{"compound": "intermetallic CaHf2Pd3", "space_group": "P4/mmm, #123", "method": "r2SCAN", "quadrupole coupling size (Hf) [MHz]": 512, "highest NQR line (Hf) [MHz]": 110}
{"compound": "intermetallic BaLaAu2", "space_group": "P4/mmm, #123", "method": "r2SCAN", "quadrupole coupling size (La) [MHz]": 29.7, "highest NQR line (La) [MHz]": 6.36}
{"compound": "RbBa2Os3O12 (rubidium barium osmium oxide)", "space_group": "R-3m, #166", "method": "r2SCAN", "quadrupole coupling size (Ba) [MHz]": 38.8, "highest NQR line (Ba) [MHz]": 19.4}
{"compound": "LiCrGeO4", "space_group": "Imma, #74", "method": "r²SCAN+U", "quadrupole coupling size (Cr) [MHz]": 8.99, "highest NQR line (Cr) [MHz]": 4.79, "field gradient Vzz (Ge) [×10²¹ V/m²]": -5.39, "field gradient's asymmetry (Ge)": 0.63, "quadrupole coupling size (Ge) [MHz]": 25.5, "highest NQR line (Ge) [MHz]": 4.12}
{"compound": "intermetallic TiCrNi14", "space_group": "P4/mmm, #123", "method": "r2SCAN", "quadrupole coupling size (Cr) [MHz]": 1.46, "highest NQR line (Cr) [MHz]": 0.732}
{"compound": "intermetallic Y3Ag3Zn2", "space_group": "P-62m, #189", "method": "r2SCAN", "quadrupole coupling size (Zn) [MHz]": 3.00, "highest NQR line (Zn) [MHz]": 0.900}
{"compound": "intermetallic Ti2Pd2Au", "space_group": "Cmcm, #63", "method": "r2SCAN", "quadrupole coupling size (Pd) [MHz]": 72.7, "highest NQR line (Pd) [MHz]": 21.7}
{"compound": "K2HfSi3O9", "space_group": "P63/m", "method": "r2SCAN", "quadrupole coupling size (Hf) [MHz]": 271, "highest NQR line (Hf) [MHz]": 58.1, "field gradient Vzz (Si) [×10²¹ V/m²]": 3.20, "field gradient's asymmetry (Si)": 0.96}